| crystal | space group | theory | result |
|---|---|---|---|
| samarium magnesium aluminum sulfide Sm3MgAlS7 | P63 | r²SCAN | electron density of states mass 3.9 m_e; effective density of conduction states at 300 K 2e+20 per cm³; distance to the next conduction band 0.00 eV; hole mass 1.1 m_e; hole density of states mass 1.6 m_e; effective density of valence states at 300 K 5.1e+19 per cm³ |
| K3NpO4(O2) | P21/c | r²SCAN | electron density of states mass 30 m_e; effective density of conduction states at 300 K 4e+21 per cm³; distance to the next conduction band 0.00 eV; hole mass 2.5 m_e; hole density of states mass 6.5 m_e; effective density of valence states at 300 K 4.2e+20 per cm³ |
| wurtzite-derived Zn3MoN4 | - | r²SCAN | electron density of states mass 4.0 m_e; effective density of conduction states at 300 K 2e+20 per cm³; distance to the next conduction band 0.00 eV; hole mass 1.7 m_e; hole density of states mass 1.6 m_e; effective density of valence states at 300 K 5e+19 per cm³ |
| yttrium copper tin selenide YCuSnSe3 | P21/m | r²SCAN | electron density of states mass 1.2 m_e; effective density of conduction states at 300 K 3.4e+19 per cm³; distance to the next conduction band 0.00 eV; hole mass 1.9 m_e; hole density of states mass 4.0 m_e; effective density of valence states at 300 K 2e+20 per cm³ |
| vanadium oxide VO2 | Pca21 | r2SCAN+U | electron density of states mass 2.1 m_e; effective density of conduction states at 300 K 7.4e+19 per cm³; distance to the next conduction band of its spin 0.00 eV; distance to the conduction bottom of the other spin 1.01 eV; hole mass 2.3 m_e; hole density of states mass 3.2 m_e |
| PbMgTeO6 | P-31c | r²SCAN | electron density of states mass 0.23 m_e; effective density of conduction states at 300 K 2.7e+18 per cm³; distance to the next conduction band 2.30 eV; hole mass 5.8 m_e; hole density of states mass 12 m_e; effective density of valence states at 300 K 9.8e+20 per cm³ |
| RbNa(O2)2 | P-1 | r²SCAN | electron density of states mass 4.1 m_e; effective density of conduction states at 300 K 2.1e+20 per cm³; distance to the next conduction band of its spin 0.06 eV; distance to the conduction bottom of the other spin 3.84 eV; hole mass 15 m_e; hole density of states mass 13 m_e |
| cesium holmium yttrium selenide Cs3HoY2Se6 | C2/m | r2SCAN+rVV10 | electron density of states mass 1.2 m_e; effective density of conduction states at 300 K 3.2e+19 per cm³; distance to the next conduction band 0.47 eV; hole mass 0.79 m_e; hole density of states mass 1.5 m_e; effective density of valence states at 300 K 4.6e+19 per cm³ |
| Na3Er3ZrS8 | R-3m | r²SCAN | electron density of states mass 0.86 m_e; effective density of conduction states at 300 K 2e+19 per cm³; distance to the next conduction band 0.07 eV; hole mass 0.88 m_e; hole density of states mass 2.1 m_e; effective density of valence states at 300 K 7.7e+19 per cm³ |
| C10H10Ag3N3O12S2 | Pc | r2SCAN+rVV10 | electron density of states mass 5.3 m_e; effective density of conduction states at 300 K 3.1e+20 per cm³; distance to the next conduction band 0.00 eV; hole mass 6.7 m_e; hole density of states mass 5.4 m_e; effective density of valence states at 300 K 3.1e+20 per cm³ |
| SrCaFeNbO6 | F-43m | r2SCAN+U | electron density of states mass 4.0 m_e; effective density of conduction states at 300 K 2e+20 per cm³; distance to the next conduction band of its spin 0.00 eV; hole mass 1.6 m_e; hole density of states mass 6.1 m_e; effective density of valence states at 300 K 3.8e+20 per cm³ |
| Ba3Fe2WO9 | P-3m1 | r2SCAN+U | electron density of states mass 5.5 m_e; effective density of conduction states at 300 K 3.2e+20 per cm³; distance to the next conduction band of its spin 0.05 eV; hole mass 1.5 m_e; hole density of states mass 4.3 m_e; effective density of valence states at 300 K 2.2e+20 per cm³ |
| K2TbErSe4 | P2/m | r2SCAN+rVV10 | electron density of states mass 1.1 m_e; effective density of conduction states at 300 K 3e+19 per cm³; distance to the next conduction band 0.01 eV; hole mass 0.69 m_e; hole density of states mass 1.3 m_e; effective density of valence states at 300 K 3.8e+19 per cm³ |
| ScGaTeO6 | P-31c | r²SCAN | electron density of states mass 2.8 m_e; effective density of conduction states at 300 K 1.1e+20 per cm³; distance to the next conduction band 0.50 eV; hole mass 4.1 m_e; hole density of states mass 17 m_e; effective density of valence states at 300 K 1.7e+21 per cm³ |
| Mn2ZrO6 | C2/m | r2SCAN+U | electron density of states mass 1.7 m_e; effective density of conduction states at 300 K 5.5e+19 per cm³; distance to the next conduction band of its spin 0.30 eV; hole mass 6.0 m_e; hole density of states mass 12 m_e; effective density of valence states at 300 K 1.1e+21 per cm³ |
| AuGeP | R3m | r²SCAN | electron density of states mass 0.60 m_e; effective density of conduction states at 300 K 1.2e+19 per cm³; distance to the next conduction band 1.79 eV; hole mass 0.34 m_e; hole density of states mass 0.96 m_e; effective density of valence states at 300 K 2.3e+19 per cm³ |
| Rb2KAg3P2 | R-3m | r2SCAN+rVV10 | electron density of states mass 0.53 m_e; effective density of conduction states at 300 K 9.6e+18 per cm³; distance to the next conduction band 0.65 eV; hole mass 1.3 m_e; hole density of states mass 2.9 m_e; effective density of valence states at 300 K 1.2e+20 per cm³ |
| rubidium lithium plutonium iodide RbLi2PuI6 | R3 | r2SCAN+rVV10 | electron density of states mass 12 m_e; effective density of conduction states at 300 K 1.1e+21 per cm³; distance to the next conduction band of its spin 0.01 eV; distance to the conduction bottom of the other spin 1.73 eV; hole density of states mass 20 m_e; effective density of valence states at 300 K 2.2e+21 per cm³ |
| strontium silver scandium fluoride SrAg2ScF8 | P-1 | r²SCAN | electron density of states mass 5.2 m_e; effective density of conduction states at 300 K 2.9e+20 per cm³; distance to the next conduction band of its spin 4.02 eV; hole mass 5.6 m_e; hole density of states mass 8.8 m_e; effective density of valence states at 300 K 6.5e+20 per cm³ |
| MgGeF6 | Fm-3m | r²SCAN | electron density of states mass 0.60 m_e; effective density of conduction states at 300 K 1.2e+19 per cm³; distance to the next conduction band 3.93 eV; hole mass 3.6 m_e; hole density of states mass 16 m_e; effective density of valence states at 300 K 1.7e+21 per cm³ |
| PaV3O6 | R3 | r2SCAN+U | electron density of states mass 3.1 m_e; effective density of conduction states at 300 K 1.4e+20 per cm³; distance to the next conduction band of its spin 0.57 eV; distance to the conduction bottom of the other spin 0.61 eV; hole mass 7.1 m_e; hole density of states mass 6.6 m_e |
| Bi2(SO4)3 | R-3 | r²SCAN | electron density of states mass 9.1 m_e; effective density of conduction states at 300 K 6.9e+20 per cm³; distance to the next conduction band 0.00 eV; hole mass 12 m_e; hole density of states mass 18 m_e; effective density of valence states at 300 K 1.9e+21 per cm³ |
| strontium manganese oxide Sr4Mn3O10 | Cmce | r2SCAN+U | electron density of states mass 14 m_e; effective density of conduction states at 300 K 1.3e+21 per cm³; distance to the next conduction band of its spin 0.00 eV; hole mass 20 m_e; hole density of states mass 15 m_e; effective density of valence states at 300 K 1.5e+21 per cm³ |
| lead tin tantalum oxide Pb4Sn2Ta2O13 | Imm2 | r²SCAN | electron density of states mass 0.35 m_e; effective density of conduction states at 300 K 5.3e+18 per cm³; distance to the next conduction band 2.02 eV; hole mass 1.9 m_e; hole density of states mass 4.5 m_e; effective density of valence states at 300 K 2.4e+20 per cm³ |
| RbScS2 | R-3m | r²SCAN | electron density of states mass 1.8 m_e; effective density of conduction states at 300 K 6.1e+19 per cm³; distance to the next conduction band 1.51 eV; hole mass 0.77 m_e; hole density of states mass 1.7 m_e; effective density of valence states at 300 K 5.5e+19 per cm³ |
| BaW2O6(TeO3) | Pnma | r²SCAN | electron density of states mass 12 m_e; effective density of conduction states at 300 K 1e+21 per cm³; distance to the next conduction band 0.00 eV; hole mass 6.2 m_e; hole density of states mass 7.3 m_e; effective density of valence states at 300 K 5e+20 per cm³ |
| Cs2TlAl3F12 | R-3m | r²SCAN | electron density of states mass 6.1 m_e; effective density of conduction states at 300 K 3.7e+20 per cm³; distance to the next conduction band 0.14 eV; hole mass 13 m_e; hole density of states mass 20 m_e; effective density of valence states at 300 K 2.3e+21 per cm³ |
| CaCrO4 | Cmcm | r²SCAN | electron density of states mass 1.6 m_e; effective density of conduction states at 300 K 5e+19 per cm³; distance to the next conduction band 0.15 eV; hole mass 3.5 m_e; hole density of states mass 4.3 m_e; effective density of valence states at 300 K 2.2e+20 per cm³ |
| C14H10F3NO | P-1 | r2SCAN+rVV10 | electron density of states mass 8.2 m_e; effective density of conduction states at 300 K 5.9e+20 per cm³; distance to the next conduction band 0.00 eV; hole mass 15 m_e; hole density of states mass 10 m_e; effective density of valence states at 300 K 8.1e+20 per cm³ |
| lithium barium neodymium sulfide LiBaNdS3 | Pnma | r2SCAN+rVV10 | electron density of states mass 0.52 m_e; effective density of conduction states at 300 K 9.5e+18 per cm³; distance to the next conduction band 0.52 eV; hole mass 1.4 m_e; hole density of states mass 2.3 m_e; effective density of valence states at 300 K 8.6e+19 per cm³ |
| zinc gallium sulfide ZnGa2S4 | P-42m | r²SCAN | electron density of states mass 0.24 m_e; effective density of conduction states at 300 K 2.9e+18 per cm³; distance to the next conduction band 0.61 eV; hole mass 0.88 m_e; hole density of states mass 3.5 m_e; effective density of valence states at 300 K 1.7e+20 per cm³ |
| C5H8ClN3 | C2/m | r2SCAN+rVV10 | electron density of states mass 3.9 m_e; effective density of conduction states at 300 K 1.9e+20 per cm³; distance to the next conduction band 0.42 eV; hole mass 9.2 m_e; hole density of states mass 10 m_e; effective density of valence states at 300 K 8e+20 per cm³ |